monoclinic Cu2SiS3 (Cc), electrons
functional: HSE06 with spin–orbit coupling
highest power factor over relaxation time (300 K): 15 ×10¹⁰ W/(m K² s)
highest power factor over relaxation time (600 K): 34 ×10¹⁰ W/(m K² s)
highest power factor over relaxation time (900 K): 48 ×10¹⁰ W/(m K² s)

Ba<sub>3</sub>In<sub>2</sub>O<sub>6</sub> (#139), p-type carriers
functional: r2SCAN with spin–orbit coupling
highest power factor over relaxation time (300 K): 9.7 ×10¹⁰ W/(m K² s)
highest power factor over relaxation time (600 K): 25 ×10¹⁰ W/(m K² s)
highest power factor over relaxation time (900 K): 47 ×10¹⁰ W/(m K² s)

In<sub>3</sub>AsTeSe<sub>2</sub> (#8), electron transport
functional: r2SCAN with spin–orbit coupling
remark: The undoped crystal's own electrons and holes change the coefficient by 10 μV/K or more up to 10¹⁸ per cm³ at 900 K, and the second set's often at heavier doping and lower temperature too. Those values hang on the gap, and on giving electrons and holes the same relaxation time. r2SCAN usually makes a gap too narrow. HSE06 gives these bands a gap of 1.10 eV
highest power factor over relaxation time (with a coefficient of at least 100 microvolt per K, 600 K): 3.5 ×10¹⁰ W/(m K² s)
highest power factor over relaxation time (with a coefficient of at least 100 microvolt per K, 900 K): 10 ×10¹⁰ W/(m K² s)

AgTiVO5 (C2/c), electrons
functional: HSE06 with spin–orbit coupling
highest power factor over relaxation time (300 K): 7.7 ×10¹⁰ W/(m K² s)
highest power factor over relaxation time (600 K): 20 ×10¹⁰ W/(m K² s)
highest power factor over relaxation time (900 K): 29 ×10¹⁰ W/(m K² s)

ScInS2 (R-3m), holes
functional: HSE06 with spin–orbit coupling
highest power factor over relaxation time (300 K): 3.4 ×10¹⁰ W/(m K² s)
highest power factor over relaxation time (600 K): 9.0 ×10¹⁰ W/(m K² s)
highest power factor over relaxation time (900 K): 16 ×10¹⁰ W/(m K² s)

CaSO<sub>4</sub>·2H<sub>2</sub>O (#15), electron transport
functional: HSE06 with spin–orbit coupling
highest power factor over relaxation time (300 K): 3.0 ×10¹⁰ W/(m K² s)
highest power factor over relaxation time (600 K): 8.4 ×10¹⁰ W/(m K² s)
highest power factor over relaxation time (900 K): 15 ×10¹⁰ W/(m K² s)

Sr<sub>2</sub>MgCrN<sub>4</sub> (#59), p-type carriers
functional: HSE06 with spin–orbit coupling
highest power factor over relaxation time (300 K): 14 ×10¹⁰ W/(m K² s)
highest power factor over relaxation time (600 K): 36 ×10¹⁰ W/(m K² s)
highest power factor over relaxation time (900 K): 51 ×10¹⁰ W/(m K² s)

Sr2ZnPN (P21/m), holes
functional: HSE06 with spin–orbit coupling
highest power factor over relaxation time (300 K): 9.2 ×10¹⁰ W/(m K² s)
highest power factor over relaxation time (600 K): 22 ×10¹⁰ W/(m K² s)
highest power factor over relaxation time (900 K): 32 ×10¹⁰ W/(m K² s)

LaMg<sub>3</sub>Bi<sub>3</sub> (#148), electron transport
functional: HSE06 with spin–orbit coupling
highest power factor over relaxation time (300 K): 29 ×10¹⁰ W/(m K² s)
highest power factor over relaxation time (600 K): 44 ×10¹⁰ W/(m K² s)
highest power factor over relaxation time (900 K): 56 ×10¹⁰ W/(m K² s)

RbLuSe<sub>2</sub> (#166), p-type carriers
functional: HSE06 with spin–orbit coupling
highest power factor over relaxation time (300 K): 4.3 ×10¹⁰ W/(m K² s)
highest power factor over relaxation time (600 K): 11 ×10¹⁰ W/(m K² s)
highest power factor over relaxation time (900 K): 19 ×10¹⁰ W/(m K² s)

CaSb<sub>2</sub>Te<sub>4</sub> (#166), electron transport
functional: r2SCAN with spin–orbit coupling
remark: The undoped crystal's own electrons and holes change the coefficient by 10 μV/K or more up to 10¹⁸ per cm³ at 600 K and up to 10¹⁹ at 900 K, and the second set's often at heavier doping and lower temperature too. Those values hang on the gap, and on giving electrons and holes the same relaxation time. r2SCAN usually makes a gap too narrow. HSE06 gives these bands a gap of 0.53 eV
highest power factor over relaxation time (with a coefficient of at least 100 microvolt per K, 300 K): 2.2 ×10¹⁰ W/(m K² s)

Sb<sub>2</sub>Te<sub>2</sub>S (#166), electron transport
functional: HSE06 with spin–orbit coupling
highest power factor over relaxation time (with a coefficient of at least 100 microvolt per K, 300 K): 1.2 ×10¹⁰ W/(m K² s)
highest power factor over relaxation time (with a coefficient of at least 100 microvolt per K, 600 K): 7.7 ×10¹⁰ W/(m K² s)

NH<sub>4</sub>BAsO<sub>4</sub>F (#9), p-type carriers
functional: r2SCAN with spin–orbit coupling
remark: The holes are so heavy that they may hop rather than move in bands, which the calculation assumes
highest power factor over relaxation time (300 K): 4.9 ×10¹⁰ W/(m K² s)
highest power factor over relaxation time (600 K): 4.4 ×10¹⁰ W/(m K² s)
highest power factor over relaxation time (900 K): 4.5 ×10¹⁰ W/(m K² s)

BaGeB2Se6 (P1), holes
functional: r2SCAN with spin–orbit coupling
highest power factor over relaxation time (300 K): 15 ×10¹⁰ W/(m K² s)
highest power factor over relaxation time (600 K): 26 ×10¹⁰ W/(m K² s)
highest power factor over relaxation time (900 K): 27 ×10¹⁰ W/(m K² s)

MgCd2Se3 (Imm2), electrons
functional: r2SCAN with spin–orbit coupling
highest power factor over relaxation time (300 K): 1.6 ×10¹⁰ W/(m K² s)
highest power factor over relaxation time (600 K): 4.2 ×10¹⁰ W/(m K² s)
highest power factor over relaxation time (900 K): 7.6 ×10¹⁰ W/(m K² s)

SrInAsO (#186), p-type carriers
functional: r2SCAN with spin–orbit coupling
highest power factor over relaxation time (with a coefficient of at least 100 microvolt per K, 300 K): 4.2 ×10¹⁰ W/(m K² s)
highest power factor over relaxation time (with a coefficient of at least 100 microvolt per K, 600 K): 19 ×10¹⁰ W/(m K² s)

Cu<sub>2</sub>CrS<sub>4</sub> (#121), electron transport
functional: r2SCAN with spin–orbit coupling
remark: The undoped crystal's own electrons and holes change the coefficient by 10 μV/K or more up to 10²⁰ per cm³ at 600 K and up to 10²⁰ at 900 K, and the second set's often at heavier doping and lower temperature too. Those values, of which some even have their sign reversed, hang on the gap, and on giving electrons and holes the same relaxation time. r2SCAN usually makes a gap too narrow. HSE06 gives these bands a gap of 1.15 eV
highest power factor over relaxation time (300 K): 13 ×10¹⁰ W/(m K² s)
highest power factor over relaxation time (600 K): 30 ×10¹⁰ W/(m K² s)
highest power factor over relaxation time (900 K): 34 ×10¹⁰ W/(m K² s)

Ag<sub>3</sub>CuS<sub>2</sub> (#88), p-type carriers
functional: HSE06 with spin–orbit coupling
highest power factor over relaxation time (300 K): 32 ×10¹⁰ W/(m K² s)
highest power factor over relaxation time (600 K): 43 ×10¹⁰ W/(m K² s)
highest power factor over relaxation time (900 K): 50 ×10¹⁰ W/(m K² s)

DyMgIn (#189), electron transport
functional: hybrid DFT (HSE06)
highest power factor over relaxation time (300 K): 1.3 ×10¹⁰ W/(m K² s)
highest power factor over relaxation time (600 K): 5.2 ×10¹⁰ W/(m K² s)
highest power factor over relaxation time (900 K): 11 ×10¹⁰ W/(m K² s)

silver hexafluorotantalate (AgTaF<sub>6</sub>) (#148), electron transport
functional: HSE06 with spin–orbit coupling
remark: The electrons are so heavy that they may hop rather than move in bands, which the calculation assumes
highest power factor over relaxation time (300 K): 10 ×10¹⁰ W/(m K² s)
highest power factor over relaxation time (600 K): 9.6 ×10¹⁰ W/(m K² s)
highest power factor over relaxation time (900 K): 7.5 ×10¹⁰ W/(m K² s)

silver aluminum selenide (AgAlSe<sub>2</sub>) (#84), electron transport
functional: r2SCAN with spin–orbit coupling
highest power factor over relaxation time (300 K): 9.4 ×10¹⁰ W/(m K² s)
highest power factor over relaxation time (600 K): 28 ×10¹⁰ W/(m K² s)
highest power factor over relaxation time (900 K): 50 ×10¹⁰ W/(m K² s)

ZnBe<sub>3</sub>Se<sub>4</sub> (#215), p-type carriers
functional: r2SCAN with spin–orbit coupling
highest power factor over relaxation time (with a coefficient of at least 100 microvolt per K, 600 K): 27 ×10¹⁰ W/(m K² s)

Tl3TaS4 (I-43m), electrons
functional: HSE06 with spin–orbit coupling
highest power factor over relaxation time (300 K): 4.8 ×10¹⁰ W/(m K² s)
highest power factor over relaxation time (600 K): 19 ×10¹⁰ W/(m K² s)
highest power factor over relaxation time (900 K): 34 ×10¹⁰ W/(m K² s)

BaAg<sub>2</sub>SiTe<sub>3</sub>Se (#1), p-type carriers
functional: r2SCAN with spin–orbit coupling
remark: The undoped crystal's own electrons and holes change the coefficient by 10 μV/K or more up to 10¹⁹ per cm³ at 600 K and up to 10¹⁹ at 900 K, and the second set's often at heavier doping and lower temperature too. Those values hang on the gap, and on giving electrons and holes the same relaxation time. r2SCAN usually makes a gap too narrow. HSE06 gives these bands a gap of 0.55 eV
highest power factor over relaxation time (300 K): 2.5 ×10¹⁰ W/(m K² s)
highest power factor over relaxation time (600 K): 6.9 ×10¹⁰ W/(m K² s)
highest power factor over relaxation time (900 K): 12 ×10¹⁰ W/(m K² s)

antifluorite lithium oxide, p-type carriers
functional: HSE06 with spin–orbit coupling
highest power factor over relaxation time (300 K): 30 ×10¹⁰ W/(m K² s)
highest power factor over relaxation time (600 K): 66 ×10¹⁰ W/(m K² s)
highest power factor over relaxation time (900 K): 94 ×10¹⁰ W/(m K² s)

Ba<sub>4</sub>Sn<sub>2</sub>O (#11), p-type carriers
functional: r2SCAN with spin–orbit coupling
remark: The undoped crystal's own electrons and holes change the coefficient by 10 μV/K or more up to 10²⁰ per cm³ at 300 K, up to 10²⁰ at 600 K and up to 10²⁰ at 900 K, and the second set's often at heavier doping and lower temperature too. Those values, of which some even have their sign reversed, hang on the overlap, and on giving electrons and holes the same relaxation time. r2SCAN can close a real gap. HSE06 gives these bands no gap
highest power factor over relaxation time (300 K): 2.6 ×10¹⁰ W/(m K² s)
highest power factor over relaxation time (600 K): 3.6 ×10¹⁰ W/(m K² s)
highest power factor over relaxation time (900 K): 3.0 ×10¹⁰ W/(m K² s)

TeSe<sub>3</sub>O (#1), electron transport
functional: HSE06 with spin–orbit coupling
highest power factor over relaxation time (300 K): 9.2 ×10¹⁰ W/(m K² s)
highest power factor over relaxation time (600 K): 19 ×10¹⁰ W/(m K² s)
highest power factor over relaxation time (900 K): 23 ×10¹⁰ W/(m K² s)

KSbO<sub>2</sub> (#15), electron transport
functional: r2SCAN with spin–orbit coupling
highest power factor over relaxation time (300 K): 3.5 ×10¹⁰ W/(m K² s)
highest power factor over relaxation time (600 K): 9.5 ×10¹⁰ W/(m K² s)
highest power factor over relaxation time (900 K): 17 ×10¹⁰ W/(m K² s)

CsC2N5 (C2/c), electrons
functional: r2SCAN with spin–orbit coupling
remark: The electrons are so heavy that they may hop rather than move in bands, which the calculation assumes
highest power factor over relaxation time (300 K): 7.6 ×10¹⁰ W/(m K² s)
highest power factor over relaxation time (600 K): 9.3 ×10¹⁰ W/(m K² s)
highest power factor over relaxation time (900 K): 10 ×10¹⁰ W/(m K² s)

α-zinc chloride, p-type carriers
functional: r2SCAN with spin–orbit coupling
highest power factor over relaxation time (300 K): 19 ×10¹⁰ W/(m K² s)
highest power factor over relaxation time (600 K): 44 ×10¹⁰ W/(m K² s)
highest power factor over relaxation time (900 K): 55 ×10¹⁰ W/(m K² s)

Ag5ScF8 (C2), holes
functional: HSE06 with spin–orbit coupling
remark: The holes are so heavy that they may hop rather than move in bands, which the calculation assumes
highest power factor over relaxation time (300 K): 3.7 ×10¹⁰ W/(m K² s)
highest power factor over relaxation time (600 K): 3.7 ×10¹⁰ W/(m K² s)
highest power factor over relaxation time (900 K): 3.6 ×10¹⁰ W/(m K² s)

YAgF<sub>4</sub> (#123), electron transport
functional: HSE06 with spin–orbit coupling
highest power factor over relaxation time (300 K): 3.2 ×10¹⁰ W/(m K² s)
highest power factor over relaxation time (600 K): 8.8 ×10¹⁰ W/(m K² s)
highest power factor over relaxation time (900 K): 16 ×10¹⁰ W/(m K² s)